Ba2 Mg1 Sb2 (Ibam, No. 72) by HSE06 hybrid DFT => theoretical minimum direct energy gap 1.17 eV, theoretical fundamental gap including spin–orbit effects 1.05 eV, theoretical min. direct gap (incl. SOC) 1.15 eV
Cl1 Ho1 O1 (Pmmn, No. 59) by HSE06 hybrid DFT (remark: 4f levels left out) => theoretical minimum direct energy gap 6.53 eV
I1 Ni1 O6 Rb2 (C2/m, No. 12) by HSE06 hybrid DFT => theoretical minimum direct energy gap 2.78 eV, theoretical fundamental gap including spin–orbit effects 2.72 eV
Ba3Ga(BO3)3 (R-3) by HSE06 hybrid DFT => theoretical minimum direct energy gap 6.03 eV, theoretical fundamental gap including spin–orbit effects 5.88 eV
F6 Ge1 Mn1 Tl2 (Fm-3m, No. 225) by HSE06 hybrid DFT => theoretical minimum direct energy gap 3.61 eV, theoretical fundamental gap including spin–orbit effects 3.21 eV
Al1 N1 by HSE06 hybrid DFT => theoretical minimum direct energy gap 5.65 eV; vs experiment: band gap 6.0 eV (wurtzite, 300 K)
Al2 P2 Se6 (R3, No. 146) by HSE06 hybrid DFT => theoretical minimum direct energy gap 1.67 eV, theoretical fundamental gap including spin–orbit effects 1.08 eV
Ba1 P2 Pb2 (R-3m, No. 166) by r2SCAN+rVV10 => theoretical minimum direct energy gap 0.24 eV, theoretical fundamental gap including spin–orbit effects 0.00 eV